## Li₂BaMg₂Ge₂ (R-3m, rhombohedral), mobile electrons
HSE06 + spin-orbit coupling results
Seebeck coefficient at 300 K and a carrier concentration of 1e+18 cm⁻³: -57 μV K⁻¹
Seebeck coefficient at 300 K and a carrier concentration of 1e+19 cm⁻³: -69 μV K⁻¹
Seebeck coefficient at 300 K and a carrier concentration of 1e+20 cm⁻³: -93 μV K⁻¹
Seebeck coefficient at 300 K and a carrier concentration of 1e+21 cm⁻³: -27 μV K⁻¹

## SnTeSe₄ (C2/m, monoclinic), free holes
HSE06 + spin-orbit coupling results
Seebeck coefficient at 300 K and a carrier concentration of 1e+18 cm⁻³: 482 μV K⁻¹
Seebeck coefficient at 300 K and a carrier concentration of 1e+19 cm⁻³: 288 μV K⁻¹
Seebeck coefficient at 300 K and a carrier concentration of 1e+20 cm⁻³: 134 μV K⁻¹
Seebeck coefficient at 300 K and a carrier concentration of 1e+21 cm⁻³: 47 μV K⁻¹